Computed values

Task: estimate the DFT-PBEsol result for Ta3MoC2 (space group P3m1).
Answer: density of states within about 0.2 eV of the Fermi energy 0.302 states/eV per atom, isotropic shear modulus μ (Hill approximation) 146.9 GPa, Hill-averaged Young's modulus 374.0 GPa, elastic constant C11 496.5 GPa, elastic constant C12 163.4 GPa and elastic constant C13 158.9 GPa

In experiments on INa (Fm-3m) at ambient pressure, the band gap is 5.9 eV.
Task: estimate the HSE06@PBE result for INa (space group Fm-3m, cubic) (under 1.5 GPa).
Answer: calculated minimum direct energy gap 4.900 eV

Q: What does DFT (r2SCAN) give for H4V2Zr (space group I41/a, tetragonal)?
A: The mean atomic volume is 8.3 Å3/atom.

Q: What does DFT (LDA) give for a 2D sheet of α-OSn (space group P4/nmm, tetragonal) (thickness of 2 layers)?
A: The cleavage energy is 0.57 J/m2.